Calculated properties

Compound, Space group, System, Theory, Result
triclinic LaBN₂, "P1̄, No. 2", -, DFT-r2SCAN, isochoric heat capacity (50 K) 11.6 J/(mol K); isochoric heat capacity (100 K) 28.0 J/(mol K); isochoric heat capacity (200 K) 49.2 J/(mol K); isochoric heat capacity (298 K) 62.8 J/(mol K); isochoric heat capacity (600 K) 84.8 J/(mol K); isochoric heat capacity (1000 K) 93.6 J/(mol K)
ScGaAl2N4, P2/m, -, DFT-r2SCAN, lowest optical phonon at the zone centre (negative if imaginary) 157.4 cm⁻¹; mean linear thermal expansion coefficient at 300 K 8.297 10⁻⁶/K; mean Grüneisen parameter at 300 K 1.948; heat capacity at constant pressure at 300 K 144.08 J/(mol K); entropy at 298.15 K 111.60 J/(mol K)
tetragonal Cu-Au-Al compound CuAuAl₄, "P4/mmm, No. 123", -, DFT-r2SCAN, energy above hull 5 meV/atom; cohesive energy 3.96 eV/atom; states at Fermi level 0.27 per eV per atom; unenhanced Sommerfeld coefficient 3.84 mJ/(mol K²); density 6.03 g/cm³; formation energy with spin-orbit coupling -0.364 eV/atom
cubic AgTe₂ (silver telluride), "Pa3̄, No. 205", -, "r²SCAN+rVV10, harmonic, at constant volume", harmonic heat capacity at 298 K by r2SCAN 73.5 J/(mol K)
hexagonal Pd-Ag compound PdAg, "P6̄m2, No. 187", -, DFT-r2SCAN, entropy at 298.15 K 78.16 J/(mol K)
rhombohedral Hf₃VS₈ (hafnium vanadium sulfide), "R3̄m, No. 166", -, PBEsol+DMFT, electronic heat capacity coefficient γ 34.57 mJ/(mol K²)
orthorhombic V-Mn-Al compound V₂Mn₃Al₃, "Immm, No. 71", -, DFT-r2SCAN, energy above hull 30 meV/atom; cohesive energy 4.05 eV/atom; states at Fermi level 0.42 per eV per atom; unenhanced Sommerfeld coefficient 7.92 mJ/(mol K²); density 5.23 g/cm³
orthorhombic SrCaMn₄P₄ (strontium calcium manganese phosphide), "Cmmm, No. 65", -, PBEsol+DMFT, electronic heat capacity coefficient γ 93.25 mJ/(mol K²)
orthorhombic Sc-Ga-Al compound ScGaAl, "Immm, No. 71", -, DFT-r2SCAN, energy above hull 26 meV/atom; cohesive energy 4.05 eV/atom; states at Fermi level 0.36 per eV per atom; unenhanced Sommerfeld coefficient 2.52 mJ/(mol K²); density 4.42 g/cm³
rhombohedral Mo-Cr compound Mo₆Cr₇, "R3̄m, No. 166", -, DFT-r2SCAN, energy above hull 265 meV/atom; cohesive energy 4.21 eV/atom; states at Fermi level 1.05 per eV per atom; unenhanced Sommerfeld coefficient 32.2 mJ/(mol K²); density 8.91 g/cm³
monoclinic BaNb₃O₈ (barium niobium oxide), "C2/m, No. 12", -, PBEsol+DMFT, electronic heat capacity coefficient γ 35.05 mJ/(mol K²)
V2WCr, Fm-3m, -, DFT-r2SCAN, energy above hull 65 meV/atom; cohesive energy 5.18 eV/atom; states at Fermi level 0.70 per eV per atom; unenhanced Sommerfeld coefficient 6.60 mJ/(mol K²); density 10.25 g/cm³; formation energy with spin-orbit coupling 0.027 eV/atom
rhombohedral PdIrF₆ (palladium iridium fluoride), "R3̄, No. 148", -, DFT-r2SCAN, vibrational entropy (50 K) 21.6 J/(mol K); vibrational entropy (100 K) 63.2 J/(mol K); vibrational entropy (200 K) 140.8 J/(mol K); vibrational entropy (298 K) 202.4 J/(mol K); vibrational entropy (600 K) 328.0 J/(mol K); vibrational entropy (1000 K) 427.2 J/(mol K)
YNbB4, P6/mmm, -, "r²SCAN, harmonic, at constant volume", harmonic heat capacity at 298 K by r2SCAN 97.8 J/(mol K)
tetragonal BaAg₂S₂ (barium silver sulfide), "I4/mmm, No. 139", -, DFT-PBEsol, entropy at 298.15 K 213.80 J/(mol K)
trigonal Rh-Co-Ni compound RhCo₂Ni, "P3m1, No. 156", "(112̄0) face, 3.8 Å slab", PBEsol+DMFT, electronic heat capacity coefficient γ 116.00 mJ/(mol K²)
monoclinic Be₂SnAs₃ (beryllium tin arsenide), "Cc, No. 9", -, DFT-r2SCAN, energy above hull 87 meV/atom; cohesive energy 3.39 eV/atom; states at Fermi level 0.33 per eV per atom; unenhanced Sommerfeld coefficient 4.62 mJ/(mol K²); density 4.92 g/cm³; formation energy with spin-orbit coupling -0.149 eV/atom
orthorhombic W-Mo compound W₅Mo, "Cmmm, No. 65", -, DFT-r2SCAN, energy above hull 2 meV/atom; cohesive energy 7.58 eV/atom; states at Fermi level 0.43 per eV per atom; unenhanced Sommerfeld coefficient 6.06 mJ/(mol K²); density 17.71 g/cm³; formation energy with spin-orbit coupling 0.002 eV/atom
tetragonal K₂HgO₂ (potassium mercury oxide), "I4/mmm, No. 139", -, DFT-r2SCAN, vibrational entropy (50 K) 25.5 J/(mol K); vibrational entropy (100 K) 66.0 J/(mol K); vibrational entropy (200 K) 128.0 J/(mol K); vibrational entropy (298 K) 170.5 J/(mol K); vibrational entropy (600 K) 252.0 J/(mol K); vibrational entropy (1000 K) 314.5 J/(mol K)
tetragonal La₂NiIrB₂N₂, "P4̄m2, No. 115", -, DFT-r2SCAN, energy above hull 0.0 meV/atom; cohesive energy 6.38 eV/atom; states at Fermi level 0.26 per eV per atom; unenhanced Sommerfeld coefficient 4.96 mJ/(mol K²); density 8.88 g/cm³; formation energy with spin-orbit coupling -1.176 eV/atom
rhombohedral Ni-Ir-Pt compound NiIrPt₂, "R3m, No. 160", -, DFT-r2SCAN, energy above hull 83 meV/atom; cohesive energy 5.79 eV/atom; states at Fermi level 0.99 per eV per atom; unenhanced Sommerfeld coefficient 9.28 mJ/(mol K²); density 18.93 g/cm³; formation energy with spin-orbit coupling -0.009 eV/atom
tetragonal Y-Hf-Pt compound YHfPt, "P4/nmm, No. 129", -, DFT-r2SCAN, energy above hull 36 meV/atom; cohesive energy 6.33 eV/atom; states at Fermi level 0.95 per eV per atom; unenhanced Sommerfeld coefficient 6.72 mJ/(mol K²); density 10.76 g/cm³; formation energy with spin-orbit coupling -0.947 eV/atom
orthorhombic Pd-Au-Ga compound PdAuGa₃, "Immm, No. 71", -, DFT-r2SCAN, energy above hull 67 meV/atom; cohesive energy 3.54 eV/atom; states at Fermi level 0.31 per eV per atom; unenhanced Sommerfeld coefficient 3.65 mJ/(mol K²); density 10.01 g/cm³; formation energy with spin-orbit coupling -0.339 eV/atom
cubic PtGaGe (platinum gallium germanide), "F4̄3m, No. 216", -, DFT-r2SCAN, energy above hull 0.0 meV/atom; cohesive energy 4.62 eV/atom; states at Fermi level 0.31 per eV per atom; unenhanced Sommerfeld coefficient 2.22 mJ/(mol K²); density 10.55 g/cm³; formation energy with spin-orbit coupling -0.476 eV/atom